Calculated properties

Q: What does DFT-r2SCAN give for GeSi2O6 (space group C2, No. 5)?
A: The cell volume V (18 atoms) is 233.1 Å³.

Q: What does DFT-PBEsol give for Zr3Pd4SbPAs2 (space group Fmm2, No. 42)?
A: The unit-cell volume (44 atoms) is 888.1 Å³.

Task: estimate the DFT-PBEsol result for Mn2Co4In3Ga3 (space group I4/mmm).
Answer: conventional cell volume 326.2 Å³ and number of formula units Z 2

Task: estimate the DFT-r2SCAN result for NaLuPo2 (space group R-3m).
Answer: volume of the conventional unit cell (hexagonal axes, 12 atoms) 396.8 Å³

Q: What does DFT-r2SCAN give for Al4PAs3 (space group Pmm2, No. 25)?
A: The unit-cell volume is 177.9 Å³ and the number of formula units Z is 1.

Task: estimate the r2SCAN+rVV10 result for Bi6CuHf6S19Cl5 (space group P2_1/m, No. 11).
Answer: unit cell volume (Z = 2) 1765 Å³

Q: What does DFT-r2SCAN give for ScMgAl (space group Imma, No. 74)?
A: The unit-cell volume (12 atoms) is 243.8 Å³.

Task: estimate the AM05 result for MnBi (manganese bismuth) (space group P6_3/mmc, No. 194).
Answer: unit-cell volume 87.45 Å³ and number of atoms in the cell 4

Task: estimate the DFT-PBEsol result for B19 TiAu martensite.
Answer: cell volume V (Z = 2) 64.94 Å³

Task: estimate the DFT-PBE result for Cs2IrCl6 (cesium hexachloroiridate(IV)) (space group Fm-3m, No. 225).
Answer: unit-cell volume (Z = 4) 1183 Å³

Task: estimate the DFT-PBEsol result for Nb2Ti2GeSi (space group P4mm, No. 99).
Answer: unit cell volume 94.09 Å³, number of formula units Z 1 and volume per atom 15.68 Å³

Task: estimate the DFT-HSE06 result for Ni2CuSn (space group P6_3/mmc, No. 194).
Answer: unit cell volume (Z = 2) 111.7 Å³ and volume per atom 13.96 Å³

Task: estimate the SevenNet-0 (machine-learned potential) result for AgIn2AsS2 (space group I-4m2, No. 119).
Answer: unit cell volume (12 atoms) 323.0 Å³ and volume per atom 26.92 Å³

Q: What does GFN1-xTB (tight binding) give for rutile titanium dioxide?
A: The unit cell volume is 55.60 Å³ and the number of atoms in the cell is 6.

Task: estimate the DFT-r2SCAN result for V3OF5 (space group Pmn2_1, No. 31).
Answer: unit cell volume (18 atoms) 212.0 Å³ and volume per atom 11.78 Å³

Q: What does DFT (LDA) give for BeHgS2 (space group I-42d)?
A: The unit cell volume (Z = 4) is 293.4 Å³.